Calculated properties

Calculations on Hg4Ga2Te6IBr (P1, #1) with r2SCAN+rVV10 yield a magnetization M of 0.00 μB per atom. With PET-OMAD-S (machine-learned potential), we obtain for Zr2TiCu (P4/mmm, #123) a lowest optical phonon frequency at Γ (imaginary shown as negative) of 115.9 cm-1.